Calculations on Nb5Si2Sb (No. 140) with r2SCAN meta-GGA yield a mean Nb Bader volume of 15.9 Å3, a mean Si Bader volume of 16.7 Å3 and a mean Sb Bader volume of 23.9 Å3.
With r2SCAN meta-GGA, we obtain for Fe3CoNi6 (No. 11) a mean Fe Bader volume of 10.4 Å3, a mean Co Bader volume of 10.7 Å3 and a mean Ni Bader volume of 11.2 Å3.
Calculations on C14H15N3O3 (No. 2) with r2SCAN+rVV10 yield a mean C Bader volume of 9.8 Å3, a mean H Bader volume of 5.0 Å3, a mean O Bader volume of 17.4 Å3 and a mean N Bader volume of 13.0 Å3.
With r2SCAN meta-GGA, we obtain for ZnGa8Al6 (P-3) a mean Zn Bader volume of 22.1 Å3, a mean Ga Bader volume of 21.7 Å3 and a mean Al Bader volume of 12.4 Å3.
With r2SCAN meta-GGA, we obtain for Nb14MoRh (No. 123) a mean Nb Bader volume of 17.1 Å3, a mean Mo Bader volume of 19.2 Å3 and a mean Rh Bader volume of 20.9 Å3.
Calculations on ZrIrGe2 (No. 71) with r2SCAN meta-GGA yield a mean Zr Bader volume of 15.1 Å3, a mean Ir Bader volume of 22.0 Å3 and a mean Ge Bader volume of 16.9 Å3.
With r2SCAN meta-GGA, we obtain for Cs2HgZnF6 (No. 225) a mean Cs Bader volume of 30.1 Å3, a mean Hg Bader volume of 17.6 Å3, a mean Zn Bader volume of 8.6 Å3 and a mean F Bader volume of 13.7 Å3.
With r2SCAN meta-GGA, we obtain for Pd2Au2Sn (Imma) a mean Pd Bader volume of 15.8 Å3, a mean Au Bader volume of 19.7 Å3 and a mean Sn Bader volume of 17.0 Å3.
With r2SCAN meta-GGA, we obtain for Sr2Ta2O7 (Cmcm) a mean Sr Bader volume of 16.7 Å3, a mean Ta Bader volume of 9.1 Å3 and a mean O Bader volume of 14.6 Å3.
Calculations on Ti3PdIn2 (P4/mmm) with r2SCAN meta-GGA yield a mean Ti Bader volume of 12.7 Å3, a mean Pd Bader volume of 21.4 Å3 and a mean In Bader volume of 24.3 Å3.
Calculations on Pd12Au3Ge (No. 123) with r2SCAN meta-GGA yield a mean Pd Bader volume of 15.0 Å3, a mean Au Bader volume of 17.3 Å3 and a mean Ge Bader volume of 13.1 Å3.
Calculations on Ag3BS4 (Pmn21) with r2SCAN meta-GGA yield a mean Ag Bader volume of 19.6 Å3, a mean B Bader volume of 3.5 Å3 and a mean S Bader volume of 22.8 Å3.
With r2SCAN meta-GGA, we obtain for Ba2MnSe2F2 (P-4m2) a mean Ba Bader volume of 24.8 Å3, a mean Mn Bader volume of 15.2 Å3, a mean Se Bader volume of 37.0 Å3 and a mean F Bader volume of 14.9 Å3.
With r2SCAN meta-GGA, we obtain for V3Co5 (No. 65) a mean V Bader volume of 9.8 Å3 and a mean Co Bader volume of 12.9 Å3.
Calculations on CuTiS3 (No. 62) with r2SCAN meta-GGA yield a mean Cu Bader volume of 12.4 Å3, a mean Ti Bader volume of 8.8 Å3 and a mean S Bader volume of 24.8 Å3.
Calculations on Hf9Mo4Si (No. 194) with r2SCAN meta-GGA yield a mean Hf Bader volume of 18.3 Å3, a mean Mo Bader volume of 22.4 Å3 and a mean Si Bader volume of 25.0 Å3.
With r2SCAN meta-GGA, we obtain for BiAu3O6 (C2/m) a mean Bi Bader volume of 17.3 Å3, a mean Au Bader volume of 18.7 Å3 and a mean O Bader volume of 12.1 Å3.
Calculations on Ca2Pt4GaSi3 (No. 115) with r2SCAN meta-GGA yield a mean Ca Bader volume of 12.9 Å3, a mean Pt Bader volume of 24.7 Å3, a mean Ga Bader volume of 13.5 Å3 and a mean Si Bader volume of 12.8 Å3.
Calculations on VCu2 (P6/mmm) with r2SCAN meta-GGA yield a mean V Bader volume of 10.6 Å3 and a mean Cu Bader volume of 12.9 Å3.
With r2SCAN+rVV10, we obtain for C12H12CuN2O7S (No. 2) a mean N Bader volume of 16.0 Å3, a mean H Bader volume of 4.4 Å3, a mean Cu Bader volume of 9.9 Å3, a mean C Bader volume of 9.6 Å3, a mean O Bader volume of 15.4 Å3 and a mean S Bader volume of 5.0 Å3.
Calculations on BiCo3O8 (P21) with r2SCAN+U yield a mean Bi Bader volume of 14.7 Å3, a mean Co Bader volume of 6.8 Å3 and a mean O Bader volume of 13.1 Å3.
Calculations on La2Co2O5 (Pnma) with r2SCAN+U yield a mean La Bader volume of 18.5 Å3, a mean Co Bader volume of 10.3 Å3 and a mean O Bader volume of 13.4 Å3.
Calculations on VCu (No. 11) with r2SCAN meta-GGA yield a mean V Bader volume of 11.3 Å3 and a mean Cu Bader volume of 14.0 Å3.
With r2SCAN+U, we obtain for K3Sr2PuO6 (C2/m) a mean K Bader volume of 19.7 Å3, a mean Sr Bader volume of 17.2 Å3, a mean Pu Bader volume of 15.1 Å3 and a mean O Bader volume of 16.8 Å3.
Calculations on Ba2SrTcO6 (No. 14) with r2SCAN meta-GGA yield a mean Ba Bader volume of 23.7 Å3, a mean Sr Bader volume of 15.3 Å3, a mean Tc Bader volume of 8.8 Å3 and a mean O Bader volume of 14.1 Å3.
Calculations on Tl2AgGeCl5 (No. 36) with r2SCAN+rVV10 yield a mean Tl Bader volume of 30.0 Å3, a mean Ag Bader volume of 22.0 Å3, a mean Ge Bader volume of 17.0 Å3 and a mean Cl Bader volume of 28.8 Å3.
With r2SCAN meta-GGA, we obtain for NpCr2Si2C (No. 123) a mean Np Bader volume of 19.3 Å3, a mean Cr Bader volume of 10.0 Å3, a mean Si Bader volume of 17.3 Å3 and a mean C Bader volume of 10.8 Å3.
Calculations on Zr6P2S (No. 12) with r2SCAN meta-GGA yield a mean Zr Bader volume of 18.2 Å3, a mean P Bader volume of 22.9 Å3 and a mean S Bader volume of 20.1 Å3.
Calculations on C8H7F3O6PbS (P-1) with r2SCAN+rVV10 yield a mean Pb Bader volume of 23.6 Å3, a mean H Bader volume of 5.2 Å3, a mean C Bader volume of 10.0 Å3, a mean O Bader volume of 15.8 Å3, a mean S Bader volume of 4.8 Å3 and a mean F Bader volume of 15.0 Å3.
Calculations on Na3AuH4 (No. 31) with r2SCAN meta-GGA yield a mean Na Bader volume of 10.5 Å3, a mean Au Bader volume of 35.6 Å3 and a mean H Bader volume of 12.3 Å3.
Calculations on Au3SnBi3 (No. 148) with r2SCAN+rVV10 yield a mean Au Bader volume of 25.1 Å3, a mean Sn Bader volume of 22.4 Å3 and a mean Bi Bader volume of 28.3 Å3.
Calculations on Ca3Ni8Zn (No. 160) with r2SCAN meta-GGA yield a mean Ca Bader volume of 12.0 Å3, a mean Ni Bader volume of 14.9 Å3 and a mean Zn Bader volume of 14.9 Å3.